DFT-r2SCAN gives TaV8W3 [P3m1, #156] an E_hull of 26 meV atom⁻¹, an E_coh of 5.84 eV atom⁻¹, a total density of states (TDOS) at E_F of 0.53 per eV per atom, a γ_bare of 15.0 mJ/(mol K²), a theoretical density of 11.04 g cm⁻³ and a DFT+SOC formation energy of -0.062 eV atom⁻¹.
DFT-r2SCAN predicts that ordered Hf2.5Zr2.5Ga3 [Amm2, #38] has an E_hull of 0.0 meV atom⁻¹, an E_coh of 5.39 eV atom⁻¹, a total density of states (TDOS) at E_F of 0.71 per eV per atom, a γ_bare of 13.28 mJ/(mol K²), a theoretical density of 9.18 g cm⁻³ and a DFT+SOC formation energy of -0.557 eV atom⁻¹.